DFT results

AuBSe₂ (I4̄2d) | SOGGA11 | unit cell volume (Z = 4) 295.5 Å³
ScPb₂TaO₆ (Amm2) | MACE-MPA-0 (machine-learned potential) | unit cell volume 285.9 Å³ | number of atoms in the cell 20
Nb2V3Ir (R-3m) | r²SCAN | unit cell volume (hexagonal axes, 18 atoms) 274.0 Å³ | volume per atom 15.22 Å³
IrTe₂ (P3̄m1) | GGA-PBEsol | unit cell volume (3 atoms) 71.49 Å³ | volume per atom 23.83 Å³
KPt₂ (Fd3̄m) | r²SCAN | unit cell volume (Z = 8) 465.1 Å³
TlLiMg₃O₄ (Cm) | HISS | unit cell volume (18 atoms) 225.4 Å³ | volume per atom 12.52 Å³
La₄RhTe₂Se (P2/m) | r2SCAN+rVV10 | unit cell volume (Z = 1) 246.6 Å³
Ca2SiO4 (P-3m1) | GGA-PBEsol | unit cell volume 180.5 Å³ | number of formula units Z 2 | volume per atom 12.89 Å³